DFT results

Q: What does r2SCAN+rVV10 give for the 119Sn Mössbauer spectrum of BaIn2SnBr6 in R3, no. 146?
A: The δ(Sn) relative to CaSnO3 or SnO2 is 3.98 mm/s, the QS(Sn) is 0.35 mm/s, the electric field gradient Vzz at Sn is -4.22 ×10²¹ V/m² and the quadrupole asymmetry parameter for tin is 0.00.

Q: What does r2SCAN with HSE06 band edges give for interstitial H in BaMgAsF in P4/nmm (in the growth that favours it most)?
A: The ΔEf(q = +1) with the Fermi energy at the VBM is 0.47 eV and the ΔEf(q = -1) with the Fermi energy at the VBM is 2.97 eV.

Task: estimate the r2SCAN meta-GGA result for SrPdGa2Ge in Imm2.
Answer: real part of the relative permittivity at 633 nm 5.4 and Im(ε) at 633 nm 22

Task: estimate the MS0 result for a K_Ba center in BaI2O6 in C2/c, no. 15 (1 in 4) (remark: doubtful: it includes the strain energy of another functional's geometry).
Answer: energy of substitution 5.6 eV